DFT results

With DFT-r2SCAN, we obtain for La5Ru3Ga2 (I213) an ωp of 2.1 eV, a r.m.s. band velocity at the Fermi level of 0.24 ×10⁶ m/s, an electron–phonon coupling-weighted log-average phonon energy ħω_log of 9.4 meV, a ħω̄_2 of 11 meV, a λ⟨(ħω)²⟩ of 92 meV² and an energy below which phonons contribute 50% of the EPC constant λ of 9.4 meV.
Calculations on TbRu₃B₂ (P6/mmm, no. 191) with DFT-r2SCAN yield an a-axis plasma energy of 4.0 eV and a ħω_p,c of 5.5 eV.